* rhombohedral AlCrF6 in R-3, rhombohedral: r²SCAN+U net moment per formula unit 3.00 μB
* tetragonal Mn2FeRu in I4/mmm, tetragonal: r2SCAN net moment per formula unit 0.00 μB
* tetragonal CrSb2 in I4/mcm, tetragonal: OFR2 net moment per formula unit 2.10 μB
* monoclinic Ba2Lu2ZrO7 in C2/m, monoclinic: HSE06 net moment per formula unit 0.00 μB
* hexagonal Zr2PN in P6_3/mmc, hexagonal: r²SCAN+rVV10 net moment per formula unit 0.00 μB
* orthorhombic Cr3TiO4 in Cmmm, orthorhombic: r²SCAN+U (remark: the magnetic order is undecided) net moment per formula unit 2.0 μB
* monoclinic MnPO4 in C2/c, monoclinic: r²SCAN+U net moment per formula unit 4.00 μB
* orthorhombic ThGa in Cmcm, orthorhombic: PBE net moment per formula unit 0.00 μB
* monoclinic YNb5C6 in C2/m, monoclinic: r2SCAN net moment per formula unit 0.00 μB
* Tl2Hg3S4 in P-43m: r2SCAN net moment per formula unit 0.00 μB
* TlEuOs2O8 in C2/c: r2SCAN net moment per formula unit 0.00 μB
* hexagonal Ti2Cd in P6_3/mmc, hexagonal: optB86b-vdW+SOC (remark: another spin order may be lower) net moment per formula unit 1.74 μB
* trigonal V3SnSe8 in P-3m1, trigonal: HSE06+D3(BJ) (remark: another spin order may be lower) net moment per formula unit 3.49 μB
* orthorhombic Cr2Al4SiB2 in Cmmm, orthorhombic: r2SCAN net moment per formula unit 0.00 μB
* YRhGe2 in Immm: r2SCAN net moment per formula unit 0.00 μB
* trigonal Cs2UTiSe6 in P-3m1, trigonal: r2SCAN (remark: the magnetic order is undecided) net moment per formula unit 0.11 μB
* monoclinic Fe7Ga5Al19 in Pm, monoclinic: r2SCAN net moment per formula unit 0.00 μB
* LiSr2CuH6 in P4/mmm: r2SCAN net moment per formula unit 0.00 μB
* trigonal CaSb4Te7 in P-3m1, trigonal: r²SCAN+rVV10 net moment per formula unit 0.00 μB
* Rb2LiUTe4 in P2/m: r²SCAN+rVV10 net moment per formula unit 0.00 μB
* monoclinic MnFe5Al6 in C2/m, monoclinic: r2SCAN net moment per formula unit 0.00 μB
* rhombohedral FrFeF6 in R-3m, rhombohedral: PBEsol+SOC (remark: other calculations of this phase find no net moment) net moment per formula unit 3.00 μB
* rhombohedral K6Na2MnMo6O24·12H2O in R-3m, rhombohedral: r²SCAN+U+rVV10 (remark: the magnetic order is undecided) net moment per formula unit 3.0 μB
* Cs2SrF4 in Pbam: r2SCAN net moment per formula unit 0.00 μB